Calculated properties

Q: What does HSE06 give for CuMg30AlO32 (space group P4/mmm, tetragonal)?
A: The calculated electronic band gap is 3.43 eV.

Q: What does PET-MAD-S 1.6 (machine-learned potential) give for AlVO4 (space group Cmcm, orthorhombic) (remark: without LO-TO splitting)?
A: The maximum zone-center phonon frequency (no LO-TO splitting) is 983 cm-1.

Task: estimate the r²SCAN result for HfF4 (space group P2_1/c, monoclinic) (600 K).
Answer: frequency ω at which the normalized cumulative κ_L reaches 50% 59 cm-1 and frequency ω at which the normalized cumulative κ_L reaches 90% 171 cm-1

Q: What does r²SCAN+rVV10 give for Ca5GeBi2 (space group Pnma, orthorhombic)?
A: The E above hull is 0.0 meV atom⁻¹, the cohesive energy is 3.50 eV/atom, the theoretical density is 4.64 g/cm^3 and the formation energy E_f calculated with spin–orbit coupling (SOC) is -0.954 eV/atom.

Task: estimate the HSE06 result for Rb2U3HfO12 (space group R-3m, rhombohedral).
Answer: calculated lowest direct bandgap 3.74 eV, calculated E_g (with SOC) 3.19 eV and calculated direct band gap with SOC 3.24 eV

Task: estimate the r²SCAN result for Sc4MgPdAl2 (space group R-3m).
Answer: Fermi-level density of states 0.44 per eV per atom

Q: What does r²SCAN give for Zn2SiO4 (space group R-3, rhombohedral)?
A: The max. polar LO freq. is 1005 cm-1.

Q: What does r²SCAN give for RbH2PO3(100) surface (space group P2_1/c, monoclinic) (terminated by H over P, O, RbO and O)?
A: The energy of occupied surface states above the valence band maximum is 0.50 eV and the scalar surface stress ½ Tr f (positive if tensile) is 0.0 N/m.

Q: What does r²SCAN give for HfRhGa4 (space group Cmcm, orthorhombic)?
A: The formation energy per atom is -0.44 eV/atom.

Task: estimate the r²SCANh result for the neutral I vacancy (VI) (next to 2 Ge) in Cs2GeI4 (space group I4/mmm, tetragonal) (calculated in a cell of 35 atoms) (remark: doubtful).
Answer: net spin magnetization integrated over the cell 1 Bohr magnetons

Q: What does r²SCAN give for CaMnPd6 (space group P4/mmm)?
A: The calculated electronic band gap is 0.00 eV.

Task: estimate the r²SCAN result for YPd7Te2 (space group I4/mmm, tetragonal).
Answer: R(450 nm) 49 %, R(550 nm) 55 %, R(633 nm) 54 % and R(650 nm) 55 %

Task: estimate the r²SCAN result for Y4Mg3Rh2 (space group P2/m, monoclinic).
Answer: elastic modulus c44 32.5 GPa, elastic modulus c55 31.0 GPa, elastic modulus c66 28.2 GPa, elastic modulus c15 4.5 GPa, elastic modulus c25 5.2 GPa and elastic modulus c35 4.6 GPa

Task: estimate the r²SCAN result for RhPt (space group P4/mmm, tetragonal).
Answer: ⟨q_Bader⟩(Rh) 0.19 e and ⟨q_Bader⟩(Pt) -0.19 e

Q: What does r²SCAN+U give for Sr2YGaCr2O7 (space group Ima2, orthorhombic)?
A: The linear pressure coefficient of E_g is -21.9 meV/GPa, the calculated dE_g/d ln V is 2.37 eV, the calculated hydrostatic deformation potential of the lowest direct gap (dE/d ln V) is 2.21 eV, the logarithmic volume derivative of the magnetic moment is 0.47 and the bulk modulus is 108 GPa.

Task: estimate the r²SCAN+U and HSE06 result for La2CrSbO7 (space group Imma, orthorhombic).
Answer: electronic part of the relative permittivity (ε_el) 4.24, phonon contribution to the static permittivity 12.7, index of refraction (n) 2.06, birefringence 0.046, below-gap reflectance 0.120 and electronic polarizability α_e 18.1 Å³ per formula unit

Task: estimate the SevenNet-0 (machine-learned potential) result for La2PbSnO6 (space group R3).
Answer: modulus of rigidity (Hill average) 30.75 GPa, VRH Young's modulus 82.24 GPa, elastic constant C11 165.2 GPa, elastic constant C12 100.3 GPa, elastic constant C13 60.75 GPa and elastic constant C33 76.67 GPa

Q: What does r²SCAN shifted to the HSE06 gap give for V2Ru2SbAs (space group Pm)?
A: The static refractive index n(0) is 4.66, the electronic part of the relative permittivity (ε_el) is 21.7, the 589 nm refractive index is 6.23, the long-wavelength Δn is 0.020, the optical anisotropy Δn (589 nm) is 0.157 and the lowest photon energy with direct absorption coefficient α_dir ≥ 1 μm⁻¹ is 1.60 eV.

Q: What does GGA-PBEsol give for ferroelectric LiNbO3 (space group R3c, rhombohedral)?
A: The calculated min. direct gap is 3.499 eV.
Measurements on LiNbO3 (R3c) find a smallest direct gap of 4.3 eV (single crystal, 298 K, direct transition).

Q: What does r²SCAN give for HfPd6Al5 (space group Immm)?
A: The volume-normalised absorption cross-section of a small spherical particle in water over 400–700 nm is 23 μm²/μm³ and the volume-normalised absorption cross-section of a small spherical particle in water over 700–1350 nm is 6.1 μm²/μm³.

Q: What does r²SCAN give for ZrPt2 (space group Pnma, orthorhombic)?
A: The Zr 4d orbital occupancy per atom is 2.9, the centre of gravity of the occupied Zr 4d states with respect to the Fermi energy is -3.68 eV, the Pt 5d orbital occupancy per atom is 8.9 and the centre of gravity of the occupied Pt 5d states with respect to the Fermi energy is -4.04 eV.

Task: estimate the r²SCAN result for SrPtCu2 (space group Pmmn).
Answer: energy width ΔE of the hyperbolic window 0.00 eV and average interband contribution to Im(ε) in the 800–2500 nm range 29

Task: estimate the r²SCAN+rVV10 result for In4As2Se3 (space group Cc, monoclinic).
Answer: calculated electronic band gap 0.67 eV

Task: estimate the r²SCAN result for K3Tl3PbO8 (space group R-3m, rhombohedral).
Answer: electron DOS effective mass 0.36 m_e, effective density of states for electrons at room temperature 5.5e+18 cm⁻³, energy of the next conduction band above the lowest one 2.41 eV, effective mass (holes) 2.7 m_e, valence band DOS mass 5.4 m_e and effective valence band density of states (300 K) 3.1e+20 cm⁻³

Q: What does r²SCAN give for GeO2 (space group Pna2_1, orthorhombic) (600 K)?
A: The frequency ω at which the normalized cumulative κ_L reaches 50% is 61 cm-1 and the frequency ω at which the normalized cumulative κ_L reaches 90% is 203 cm-1.

Task: estimate the TM result for KHSO3 (space group P-1, triclinic) (lattice fixed to that of KHSeO3).
Answer: calculated min. direct gap 5.051 eV

Task: estimate the r²SCAN result for TiAg2Sb (space group P4/mmm, tetragonal) (lattice fixed to that of TiCu2Sb).
Answer: basal-plane resistivity due to electron-phonon scattering at room temperature 9.360 uOhm cm, c-axis resistivity due to electron-phonon scattering at room temperature 14.82 uOhm cm, electron-phonon coupling constant λ 0.148 and electron mean free path at room temperature 14.02 nm

Q: What does r²SCAN give for the (010) surface of ScRhO3 (space group P21/c) (ending in half a plane of O over O and 2 Rh, from the bulk band edges)?
A: The E_vac − E_VBM is 5.47 eV.

Q: What does r²SCAN give for Sr3CoTaO7 (space group Fmm2, orthorhombic)?
A: The AFM–PM transition temperature T_N is 298 K, the mean-field ordering temperature is 619 K, the asymptotic Curie temperature is -509 K, the magnon bandwidth W is 96 meV and the maximum spin wave speed c_max is 42 km/s.

Q: What does G0W0 from r²SCAN give for KBe5Al4B11O28 (space group P2, monoclinic)?
A: The calculated direct–fundamental quasiparticle gap difference (G₀W₀, electron–hole interaction neglected) is 0.02 eV.

Q: What does r²SCAN+U shifted to the HSE06 gap give for Cr3(P2O7)2 (space group P-1)?
A: The principal refractive index at 589 nm (axis inclined 35° to c) is 1.77, the refractive index for 589 nm light polarised at an angle of 46° to the a-axis is 1.77 and the refractive index at 589 nm for light polarized at 34° to b is 1.80.

Task: estimate the r²SCAN result for CaZrIr2Al (space group I-4m2, tetragonal).
Answer: wavelength of the dip in reflectivity 390 nm and reflectance at the dip 42 %